Q: What does SG4 give for AlGaPt$_{2}$Zr$_{2}$ [No. 187]?
A: The volume of the unit cell is 100.7 Å³, the number of formula units Z is 1 and the volume per atom is 16.79 Å³.

Q: What does EAM (force field) give for W$_{2}$Ta$_{5}$ [No. 12]?
A: The volume of the unit cell is 242.3 Å³ and the number of atoms in the cell is 14.

Task: estimate the SCAN+rVV10 result for Al$_{2}$AgZr [No. 123].
Answer: volume of the unit cell (4 atoms) 69.19 Å³ and volume per atom 17.30 Å³

Q: What does PET-MAD-S 1.6 (machine-learned potential) give for NbC (columbium carbide) [No. 187]?
A: The volume of the unit cell is 23.31 Å³, the number of atoms in the cell is 2 and the volume per atom is 11.65 Å³.

Q: What does r2SCAN give for CaGa2Al2 [I4/mmm]?
A: The volume of the unit cell is 196.7 Å³ and the number of atoms in the cell is 10.

Q: What does MACE-MPA-0 (machine-learned potential) give for Zr$_{2}$BiLiO$_{6}$ [No. 12]?
A: The volume of the unit cell (Z = 4) is 609.8 Å³ and the volume per atom is 15.24 Å³.

Q: What does r2SCAN give for SiNF [No. 29]?
A: The volume of the unit cell (Z = 4) is 143.8 Å³ and the volume per atom is 11.98 Å³.

Q: What does PET-MAD-S 1.6 (machine-learned potential) give for GaInAsBi [R3m]?
A: The volume of the unit cell (hexagonal axes, 12 atoms) is 361.8 Å³.